{"formula": "tetragonal Ti5Mn4Rh", "sg": "P4/mmm", "xc": "DFT-r2SCAN", "density [g/cm³]": 6.79}